DFT results

Task: estimate the r²SCAN result for Pd2RhO6 (P42/mnm).
Answer: mean field temperature 77 K and Curie Weiss temperature 77 K

Task: estimate the r²SCAN result for Na2SrF4 (I41/amd).
Answer: energy above hull 53 meV/atom, cohesive energy 4.52 eV/atom and density 3.52 g/cm³

Q: What does r2SCAN+rVV10 give for tetragonal SnGa$_{2}$Te (I$\bar{4}$2d, #122) (T/K = 300)?
A: The lattice thermal conductivity within one 100 nm grain (a) is 4.3 W/(m K), the lattice thermal conductivity within one 100 nm grain (b) is 4.3 W/(m K) and the lattice thermal conductivity within one 100 nm grain (c) is 3.4 W/(m K).

Task: estimate the MACE-MPA-0 (machine-learned potential) result for Cs4OBrI (I4mm).
Answer: elastic constant C44 1.53 GPa, Poisson's ratio (Hill average) 0.293, longitudinal speed of sound in a polycrystal 1.925 km/s, transverse speed of sound in a polycrystal 1.042 km/s and elastic Debye temperature 96.77 K

Q: What does LDA give for rhombohedral ZnSnSSe (R3m, #160)?
A: The formation energy is -0.41 eV/atom.

Q: What does r2SCAN+rVV10 give for Al$_{5}$C$_{3}$N(0001) covered by SrCl$_{2}$(111)?
A: The work of separation is 0.274 J/m², the shortest distance across is 2.71 Å and the interface dipole is -0.221 eV.

Task: estimate the r²SCAN result for LaNi2Pt (R-3m).
Answer: states at the Fermi level per eV per atom of its element (La 5d) 0.43, states at the Fermi level per eV per atom of its element (La 4f) 0.048, states at the Fermi level per eV per atom of its element (Ni 3d) 0.82 and states at the Fermi level per eV per atom of its element (Pt 5d) 0.34

Q: What does r²SCAN give for tetragonal RuBaSi (P4/nmm, #129)?
A: The theoretical band gap is 0.00 eV.

Task: estimate the GGA-PBEsol result for NaCrF6 (Fm-3m) (remark: doubtful: the average over energy may be far from the value at the Fermi level itself, and can even change the other way).
Answer: density of states within about 0.4 eV of the Fermi level 0.520 states/eV per atom

Q: What does HSE06 give for chlorine on the oxygen site ($\mathrm{Cl_{O}}$) in orthorhombic V$_{2}$O$_{5}$ (Pnma, #62) (Wyckoff position 4c at (0.29, 0.25, 0.88))?
A: The transition level above valence band (+1/0) is 2.43 eV and the transition level below conduction band (+1/0) is 1.13 eV.

Task: estimate the r²SCAN result for cubic VNa$_{6}$H$_{8}$ (Fm$\bar{3}$m, #225).
Answer: mean Bader charge (Na) 0.83 e, mean Bader charge (V) 1.15 e and mean Bader charge (H) -0.76 e

Q: What does GGA-PBEsol give for orthorhombic ScGe (Cmcm, #63)?
A: The density of states within about 0.2 eV of the Fermi level is 0.503 states/eV per atom and the mean Fermi velocity is 4.475 10⁵ m/s.

Q: What does r2SCAN with HSE06 band edges give for a vacant nitrogen site ($\mathrm{Va_{N}}$) in monoclinic La$_{3}$ONS$_{2}$ (C2/m, #12) (remark: further charges may be stable)?
A: The emission width at 300 K (electron capture at charge +3) is 0.43 eV.

Q: What does HSE06 give for tetragonal SnHgTl$_{2}$Te$_{4}$ (I$\bar{4}$2m, #121)?
A: The theoretical least direct gap is 0.81 eV.

Task: estimate the MACE-MPA-0 (machine-learned potential) result for hexagonal Sn$_{4}$Mn$_{6}$LaGe$_{2}$ (P6/mmm, #191) (remark: without LO-TO splitting).
Answer: highest zone-center phonon frequency 207 cm-1

Task: estimate the WC result for a sheet of WMoS3Se (-1% uniaxial strain in its plane, at right angles to a shortest lattice vector) (remark: doubtful).
Answer: electron affinity 4.19 eV

Q: What does r²SCAN give for orthorhombic LiO$_{2}$ (Pbca, #61)?
A: The theoretical band gap is 0.39 eV.

Task: estimate the r2SCAN with spin–orbit coupling result for orthorhombic AuRb$_{4}$Cl$_{3}$ (Cmmm, #65).
Answer: r2SCAN gap with the coupling 3.65 eV

Task: estimate the GAM result for monoclinic Ga$_{5}$InTe$_{4}$S$_{2}$ (Cm, #8) (remark: doubtful: it includes the strain energy of another functional's geometry).
Answer: formation energy -0.31 eV/atom

Task: estimate the r²SCAN result for tetragonal Ru$_{2}$YGeSi (I4mm, #107).
Answer: density of states within about 0.2 eV of the Fermi level 0.466 states/eV per atom, Drude plasma energy (mean over directions) 4.467 eV, Drude plasma energy (in the basal plane) 3.954 eV, Drude plasma energy (along c) 5.346 eV, resistivity times mean free path, ρλ (mean over directions) 14.43 10⁻¹⁶ Ω m² and resistivity times mean free path, ρλ (in the basal plane) 17.79 10⁻¹⁶ Ω m²

Q: What does r2SCAN+rVV10 with dielectric-dependent hybrid r2SCAN band edges give for a ZnSnAs$_{2}$(110)/CdSnP$_{2}$(110) heterostructure (remark: not checked against measurements)?
A: The valence offset (film less substrate) is 0.44 eV and the conduction offset (film less substrate) is -0.23 eV.

Q: What does r2SCAN+rVV10 give for SrSnSe3 (Pnma)?
A: The rms displacement at 298 K (Se, a) is 0.099 Å, the rms displacement at 298 K (Se, b) is 0.096 Å and the rms displacement at 298 K (Se, c) is 0.097 Å.

Q: What does GGA-PBEsol give for orthorhombic InSbSTe$_{2}$ (Imm2, #44)?
A: The density of states within about 0.2 eV of the Fermi level is 0.488 states/eV per atom.

Task: estimate the r²SCAN result for Sc8TiGa2 (C2/m).
Answer: states at the Fermi level per eV per atom of its element (Sc 3d) 0.81, states at the Fermi level per eV per atom of its element (Ti 3d) 1.04, states at the Fermi level per eV per atom of its element (Ga 4s) 0.012 and states at the Fermi level per eV per atom of its element (Ga 4p) 0.34

Task: estimate the r²SCAN result for rhombohedral ZnCuRu$_{2}$Y$_{4}$ (R$\bar{3}$m, #166).
Answer: mean Bader basin volume (Y) 15.5 Å³, mean Bader basin volume (Ru) 29.3 Å³, mean Bader basin volume (Cu) 21.2 Å³ and mean Bader basin volume (Zn) 21.7 Å³

Task: estimate the optB88-vdW result for rock-salt LiBr (Fm$\bar{3}$m, #225).
Answer: isotropic shear modulus 18.5 GPa, isotropic Young's modulus 45.6 GPa, isotropic Poisson's ratio 0.231, elastic constant C11 49.2 GPa, elastic constant C12 17.8 GPa and elastic constant C13 17.8 GPa
In experiments on it, the shear modulus is 15.06 GPa (rock salt, 295 K, Hill average of single-crystal elastic constants, ultrasonic pulse), the Young's modulus is 37.67 GPa (NaCl structure, polycrystal, 298 K, Voigt-Reuss-Hill average of single-crystal constants, from single-crystal elastic constants), the Poisson's ratio is 0.253 (rock salt, 295 K, Hill average of single-crystal elastic constants, ultrasonic pulse), the C11 is 39.4 GPa (single crystal, 298 K) and the C12 is 18.7 GPa (295 K).

Q: What does r²SCAN give for hexagonal Zn$_{3}$IrRh$_{2}$Zr$_{3}$ (P$\bar{6}$2m, #189)?
A: The plasma frequency is 3.35 eV, the rms Fermi velocity is 3.29 ×10⁵ m/s, the resistivity times mean free path is 15.3 ×10⁻¹⁶ Ω m², the lowest plasma frequency is 2.72 eV, the highest plasma frequency is 4.33 eV and the resistivity times mean free path along best axis is 9.80 ×10⁻¹⁶ Ω m².

Q: What does r²SCAN give for tetragonal MgLa$_{4}$ (I4/mmm, #139)?
A: The electrons per atom (filled shells, La 5d) is 2.4, the band centre from the Fermi level (filled shells, La 5d) is -0.94 eV, the electrons per atom (filled shells, La 4f) is 0.1 and the band centre from the Fermi level (filled shells, La 4f) is -0.64 eV.

Q: What does r2SCAN+DMFT at 600 K with a fixed double counting give for tetragonal GaMnNi$_{2}$ (I4/mmm, #139)?
A: The magnetic ions' share of the states at the poorer edge of the gap by DMFT, taken as 0 if there is no gap or a wide band sets it is 0.00 % and the mean lasting moment of the Mn atoms by DMFT is 3.42 μB.

Q: What does r2SCAN with spin–orbit coupling give for orthorhombic AgLi$_{2}$Br$_{2}$Cl (Cmc2$_{1}$, #36)?
A: The valence spin splitting is 2 meV and the conduction spin splitting is 0.00 meV.

Q: What does r²SCAN give for Sc3Pt (Cmcm)?
A: The magnetisation is 0.19 T and the spin polarisation at Fermi level is 19 %.

Q: What does r2SCAN with HSE06 band edges give for TiAl in contact with H-terminated diamond(110) (remark: this method failed its lab check)?
A: The electron barrier is 4.89 eV and the hole barrier is 0.41 eV.